According to PBE, GdPdZn (P-62m) has a density of 8.94 g/cm³, an energy relative to the most stable decomposition products of -44 meV atom⁻¹, a cohesive energy per atom of 3.56 eV per atom and an electronic DOS g(EF) of 0.81 per eV per atom.
According to r2SCAN, anti-Ruddlesden-Popper Ba4OSb2 (I4/mmm, #139) has a density of 5.26 g/cm³, an energy relative to the most stable decomposition products of -56 meV atom⁻¹ and a cohesive energy per atom of 4.08 eV per atom.